Calculated properties

DFT (r2SCAN) gives the neutral point defect V_Si in 4H-SiC (Si-rich) a formation enthalpy of 7.6 eV.
DFT (r2SCAN) gives CoCu3S4 in P-43m an average volume per atom of 18 Å^3/atom.
PBEsol+D3(BJ) gives the (11-20) surface of BaGaAl in P-6m2 (13.3 Å film) an electronic density of states near the Fermi level (within about 0.2 eV) of 0.783 states/eV per atom.
r²SCAN+rVV10 gives PuCaTe2 in P-3m1 a Drude plasma frequency of 1.15 eV, an rms band velocity at the Fermi level of 2.45 ×10⁵ m/s, an interconnect figure of merit ρλ of 115 ×10⁻¹⁶ Ω m², a plasma frequency along the direction where it is lowest of 0.27 eV, a highest plasma frequency ωp in any direction of 1.40 eV and a ρλ along the most favorable axis of 77.9 ×10⁻¹⁶ Ω m².